compound & space group & method & remark & magnetic moment [μB/formula unit] \\
\hline
VFeMnGeN & Fmmm & PBEsol & doubtful & 0.38 \\
Sc$_{4}$Mn$_{4}$Si$_{3}$Ge & Pm & PBEsol & another spin order may be lower & 5.38 \\
La$_{4}$CoSn$_{8}$ & Pmm2 & r2SCAN & - & 0.00 \\
MgNb$_{8}$C$_{6}$As$_{4}$ & P2/m & r2SCAN & - & 0.00 \\
Nd$_{2}$Ni$_{2}$Al & Immm & r2SCAN & other calculations of this phase find no net moment & 6.59 \\
La$_{2}$Ni$_{3}$Zn$_{3}$Si$_{3}$ & P-62m & PBE & - & 0.00 \\
Li4Mg2Al5H5 & R-3m & r2SCAN+rVV10 & - & 0.00 \\
LiCdSb & F-43m & r2SCAN+rVV10 & - & 0.00 \\
chromium(III) selenide (Cr$_{2}$Se$_{3}$) & R-3 & LDA & - & 0.01 \\
W7MoSe16 & P-6m2 & r2SCAN+rVV10 & - & 0.00 \\
LiLaAu$_{2}$O$_{5}$ & P1 & r2SCAN & - & 0.00 \\
Ti$_{2}$TaCo$_{6}$Ge$_{3}$ & P-3m1 & r2SCAN & - & 7.00 \\